We ran DFT-r2SCAN on AgBiCu₂F₈ in I422, No. 97 (remark: without LO-TO splitting) and found that its ω_max(Γ) is 500 cm-1.
When TiTaVO6 in P42nm is calculated with r2SCAN+U (remark: without LO-TO splitting), the ω_max(Γ) is 843 cm-1.
When the Mössbauer signal from 237Np nuclei in Np₃Rb₄S₈U in R3̄m, No. 166 is calculated with r2SCAN+rVV10, the isomer shift (IS) at the Np site relative to NpAl₂ is 23 mm/s.
When BiMoO₄ in P1̄, No. 2 is calculated with DFT-HSE06, the calculated band-gap energy is 1.79 eV.
We ran PET-OMat-S (machine-learned potential) on Co3Ga2Sn2 in R-3m (remark: without LO-TO splitting) and found that its ω_max(Γ) is 237 cm-1.
When a neutral Zn vacancy in ZnTiN2 in I-42d (40-atom cell) is calculated with r2SCAN+D3(BJ)-ATM, the total magnetization of the cell is 2 Bohr magnetons and the maximum local spin moment is 0.272 Bohr magnetons.
When RbKV2Br8 in R-3 is calculated with r2SCAN+U+rVV10, the cell volume per atom is 34.7 Å³ per atom.
We ran r2SCAN+rVV10 on rock salt-type TiN(001) with a Sn(100) overlayer and found that its work of separation W_sep is 1.03 J/m^2, its work of adhesion (lesser of the work of separation and twice the metal surface energy) is 1.03 J/m^2, its contact angle θ is 43 degrees and its interfacial distance is 2.87 Å.
When amorphous Si₀.₆₅Sr₀.₂B₀.₁₅OxNy (N/(N+O) = 0.47) is calculated with r2SCAN+rVV10 (remark: a learned potential made the glass), the average bond length is 1.978 Å and the formation energy relative to the pure elements is -2.069 eV/atom.
When AgCl₆Sr₂ in P2₁/c, No. 14 is calculated with r2SCAN+rVV10, the principal component of the electric field gradient at the silver site is -9.16 ×10²¹ V/m², the asymmetry parameter η of the Ag EFG tensor is 0.19, the principal component of the electric field gradient at the strontium site is -2.80 ×10²¹ V/m², the asymmetry parameter η of the Sr EFG tensor is 0.80, the magnitude of the Sr quadrupole coupling constant is 20.7 MHz and the frequency of the uppermost Sr NQR line is 3.26 MHz.
We ran MS1 on Au at the Pt position (AuPt) in Al₅Pt in I4/mcm, No. 140 (1 out of 4) and found that its ΔE_sub is 1.77 eV.
When Ag₂La₂Sc in P4/mbm, No. 127 is calculated with DFT-r2SCAN, the ΔHf is -0.16 eV/atom.